r2SCAN with HSE06 band edges run on rock-salt CdS (#225), In_Cd defect, in the growth that favours it most (remark: Its formation energy is below zero at every Fermi level, so either the crystal takes up this defect in bulk, or a competing phase that would limit it isn't listed) finished: E_f(q = +1, E_F = E_VBM) = -1.44 eV, E_f(q = 0, E_F = E_VBM) = -0.20 eV
r²SCAN run on ScMg2Pd2Ga (#26) finished: density of electronic states at ε_F = 0.45 per eV per atom